Q: What does SCAN+rVV10 give for Ca4BiTe2Br (I4/mmm, No. 139)?
A: The formation enthalpy is -1.69 eV/atom.

Task: estimate the r²SCAN result for TiZn3Ga3 (R-3m).
Answer: formation enthalpy -0.22 eV/atom

Task: estimate the r²SCAN result for intermetallic LaZnSn2 (P4/nmm, No. 129).
Answer: formation enthalpy -0.55 eV/atom

Q: What does r²SCAN give for the calcium manganese iron arsenide CaMnFeAs2 (I-4m2, No. 119)?
A: The formation enthalpy is -0.68 eV/atom.

Task: estimate the SevenNet-0 (machine-learned potential) result for intermetallic SrCuIn2Sn (I4mm, No. 107).
Answer: formation enthalpy -0.33 eV/atom

Task: estimate the r²SCAN result for ordered LaSe0.5S1.5 (Pc, No. 7).
Answer: formation enthalpy -2.13 eV/atom

Task: estimate the r²SCAN result for intermetallic SrAu2In2 (Pnma, No. 62).
Answer: formation enthalpy -0.64 eV/atom

Q: What does r2SCAN+rVV10 give for Sr2InSnN (P21/m)?
A: The formation enthalpy is -0.68 eV/atom.

Task: estimate the PET-OMAD-S (machine-learned potential) result for Pb2HgSnS4 (Pmm2).
Answer: formation enthalpy -0.40 eV/atom

Q: What does r²SCAN give for AuAlSi2 (R-3m)?
A: The formation enthalpy is -0.10 eV/atom.

Task: estimate the HSE result for ScInCS (P2/m, No. 10) (remark: doubtful: it includes the strain energy of another functional's geometry).
Answer: formation enthalpy -0.54 eV/atom

Q: What does r²SCAN give for intermetallic Hf2ZrFe (Cmcm, No. 63)?
A: The formation enthalpy is -0.02 eV/atom.

Task: estimate the HSEsol result for type-II clathrate Na3Si17.
Answer: formation enthalpy 0.01 eV/atom

Q: What does HSE give for intermetallic Mo3Co2Ni (P-6m2, No. 187) (remark: doubtful)?
A: The formation enthalpy is 0.33 eV/atom.

Q: What does r2SCAN+rVV10 give for In2NpF4 (P-1)?
A: The formation enthalpy is -2.67 eV/atom.

Q: What does GGA-PBEsol give for In2GeO (I-42d)?
A: The formation enthalpy is -0.46 eV/atom.

Q: What does optPBE-vdW give for SrSbAsO6 (P312)?
A: The formation enthalpy is -1.98 eV/atom.

Task: estimate the r2SCAN+U result for the strontium samarium manganese oxide SrSmMnO4 (I4mm, No. 107).
Answer: formation enthalpy -3.01 eV/atom

Task: estimate the r2SCAN+rVV10 result for silver aluminium selenide (P212121, No. 19).
Answer: formation enthalpy -0.70 eV/atom

Q: What does r²SCAN give for intermetallic Hf2OsRh (P4/mmm, No. 123)?
A: The formation enthalpy is -0.85 eV/atom.

Q: What does HSE give for titanium monotelluride (P-6m2, No. 187) (remark: doubtful: it includes the strain energy of another functional's geometry)?
A: The formation enthalpy is -0.73 eV/atom.

Q: What does WC give for the scandium indium aluminum nitride Sc4InAl3N8 (R3m, No. 160) (remark: doubtful: it includes the strain energy of another functional's geometry)?
A: The formation enthalpy is -1.68 eV/atom.

Q: What does r2SCAN+rVV10 give for Y2S (P4/nmm)?
A: The formation enthalpy is -1.54 eV/atom.

Q: What does DFT-LDA give for the lanthanum iron germanide LaFeGe (P4/nmm, No. 129) (remark: doubtful: it includes the strain energy of another functional's geometry)?
A: The formation enthalpy is -0.58 eV/atom.